Calculated properties

Task: estimate the r2SCAN result for Li2Sc2PdPtAl2 (P-4m2, no. 115).
Answer: avg. Bader charge (Li) 0.83 e, avg. Bader charge (Sc) 1.54 e, avg. Bader charge (Pd) -2.62 e, avg. Bader charge (Pt) -3.46 e and avg. Bader charge (Al) 0.68 e

Task: estimate the r2SCAN result for RbLiBeF4 (P63, no. 173).
Answer: avg. Bader charge (Rb) 0.92 e, avg. Bader charge (Li) 0.91 e, avg. Bader charge (Be) 1.78 e and avg. Bader charge (F) -0.90 e

Q: What does r²SCAN+rVV10 give for C10H14Cl6N4Sn (P-1, no. 2)?
A: The avg. Bader charge (Sn) is 2.15 e, the avg. Bader charge (C) is 0.31 e, the avg. Bader charge (N) is -1.33 e, the avg. Bader charge (H) is 0.27 e and the avg. Bader charge (Cl) is -0.64 e.

Task: estimate the r2SCAN result for Cu5Au2Si (I4/mmm, no. 139).
Answer: avg. Bader charge (Cu) 0.13 e, avg. Bader charge (Au) -0.38 e and avg. Bader charge (Si) 0.11 e

Q: What does r²SCAN+rVV10 give for CdI2Cl8 (C2/c, no. 15)?
A: The avg. Bader charge (Cd) is 1.22 e, the avg. Bader charge (I) is 1.15 e and the avg. Bader charge (Cl) is -0.44 e.

Q: What does r2SCAN give for Ir2CuZn3 (Cmmm, no. 65)?
A: The avg. Bader charge (Ir) is -0.78 e, the avg. Bader charge (Cu) is 0.06 e and the avg. Bader charge (Zn) is 0.50 e.

Task: estimate the r2SCAN result for Pt7InGe2 (I4/mmm, no. 139).
Answer: avg. Bader charge (Pt) -0.41 e, avg. Bader charge (In) 1.16 e and avg. Bader charge (Ge) 0.86 e

Task: estimate the r2SCAN result for CrAlB4 (Immm, no. 71).
Answer: avg. Bader charge (Cr) 1.10 e, avg. Bader charge (Al) 2.42 e and avg. Bader charge (B) -0.88 e

Task: estimate the r2SCAN result for Mg2Rh5PtB2 (P4/mbm, no. 127).
Answer: avg. Bader charge (Mg) 1.63 e, avg. Bader charge (Rh) -0.57 e, avg. Bader charge (Pt) -0.51 e and avg. Bader charge (B) 0.04 e

Q: What does r2SCAN give for ErNi4B (P6/mmm)?
A: The avg. Bader charge (Er) is 1.62 e, the avg. Bader charge (Ni) is -0.32 e and the avg. Bader charge (B) is -0.32 e.

Task: estimate the r2SCAN result for ScRh4Ge2 (Pnma, no. 62).
Answer: avg. Bader charge (Sc) 1.66 e, avg. Bader charge (Rh) -0.58 e and avg. Bader charge (Ge) 0.33 e

Task: estimate the r²SCAN+rVV10 result for AuTeBr7 (P-1).
Answer: avg. Bader charge (Au) 0.52 e, avg. Bader charge (Te) 1.42 e and avg. Bader charge (Br) -0.28 e